We ran PBE on V3RhSi2Ge [Pnma] and found that its unit cell volume (28 atoms) is 393.1 Å³.